First-principles data

| formula | method | remark | electron barrier [eV] | hole barrier [eV] |
|---|---|---|---|---|
| ThRh3 (100) [Pm-3m] deposited on BaO (100) [Fm-3m] | r2SCAN+rVV10 with HSE06 band edges | this method failed a lab check: a barrier's change between two metals on one substrate | 0.108 | 3.12 |